With BEEF-vdW, we obtain for kesterite SnZnCu$_{2}$S$_{4}$ a cell volume V of 334.1 Å³ and a number of atoms in the cell of 16.
With r2SCAN, we obtain for SiB$_{6}$ (R$\bar{3}$m) a unit cell volume (hexagonal axes) of 388.5 Å³ and a number of formula units Z of 6.
With MACE-MPA-0 (machine-learned potential), we obtain for BaSrTi2O6 (Amm2) a unit cell volume of 258.6 Å³ and a number of atoms in the cell of 20.
With PBEsol, we obtain for zinc-blende ZnS (F-43m) a volume of the unit cell of 153.6 Å³ and a number of formula units Z of 4.
Calculations on InScS$_{2}$ (R3m) with SG4 yield a unit cell volume (hexagonal axes) of 256.3 Å³, a number of atoms in the cell of 12 and a volume per atom of 21.35 Å³.
With PW91, we obtain for BaSnHf2O6 (P4/mmm) a cell volume V of 144.8 Å³, a number of atoms in the cell of 10 and a volume per atom of 14.48 Å³.
With r²SCAN+U, we obtain for UMn$_{2}$SrO$_{6}$ (Fm$\bar{3}$m) a cell volume of 656.0 Å³ and a number of formula units Z of 4.
With PBE, we obtain for La$_{2}$SbP (P4/mmm) a cell volume of 126.1 Å³ and a number of formula units Z of 1.
Calculations on Al$_{2}$BPAs$_{2}$ (P3m1) with SCAN+rVV10 yield a cell volume of 113.7 Å³ and a number of formula units Z of 1.
With r2SCAN, we obtain for Mn$_{3}$SrGe$_{2}$ (P6$_{3}$/mmc) a cell volume V (Z = 2) of 240.1 Å³ and a volume per atom of 20.01 Å³.
Calculations on SbFeO$_{3}$ (Pm) with HSE06 (remark: not the ground state) yield a volume of the unit cell (5 atoms) of 67.91 Å³.
Calculations on RuCoCaSiGe (P4mm) with r2SCAN yield a cell volume (Z = 4) of 328.9 Å³.
Calculations on PdHgCs$_{2}$Br$_{6}$ (I4/mmm) with r²SCAN+rVV10 yield a volume of the conventional unit cell (20 atoms) of 664.2 Å³.
Calculations on PbCd$_{2}$As$_{2}$ (P$\bar{3}$m1) with r²SCAN+rVV10 yield a unit-cell volume (5 atoms) of 124.9 Å³.
Calculations on Mn$_{6}$TiGe$_{6}$ (P6/mmm) with r2SCAN yield a unit cell volume of 180.8 Å³ and a number of formula units Z of 1.
With r2SCAN, we obtain for V$_{5}$Mg$_{2}$B$_{12}$ (R$\bar{3}$m) a unit cell volume (hexagonal axes) of 495.3 Å³ and a number of atoms in the cell of 57.
With PET-OMat-S (machine-learned potential), we obtain for Ti$_{2}$SiMoC$_{4}$ (C2/m) a unit cell volume (16 atoms) of 158.1 Å³.
With PET-MAD-S 1.6 (machine-learned potential), we obtain for Ga$_{4}$Br$_{7}$ (R$\bar{3}$m) a unit-cell volume (hexagonal axes, 66 atoms) of 2129 Å³ and a volume per atom of 32.26 Å³.
With PBE, we obtain for CaCu5-type Ni$_{5}$Th a cell volume V of 84.66 Å³ and a number of formula units Z of 1.
Calculations on SbGa$_{2}$AlN$_{4}$ (P$\bar{4}$2m) with PBE+rVV10L yield a conventional cell volume of 104.7 Å³ and a number of formula units Z of 1.
With N12, we obtain for LiNa$_{4}$SbO$_{5}$ (Cm) a unit-cell volume of 276.7 Å³, a number of atoms in the cell of 22 and a volume per atom of 12.58 Å³.
With HSE06+D3, we obtain for Al$_{8}$Sc$_{2}$Mg$_{3}$Te$_{8}$S$_{10}$ (P2/m) a volume of the conventional unit cell (Z = 2) of 1511 Å³.
With PBEsol, we obtain for Al$_{3}$Ag$_{5}$ (P3m1) a volume of the conventional unit cell (8 atoms) of 131.0 Å³.
With SevenNet-l3i5 (machine-learned potential), we obtain for SnHfO4 (P-421m) a volume of the conventional unit cell (Z = 2) of 152.3 Å³.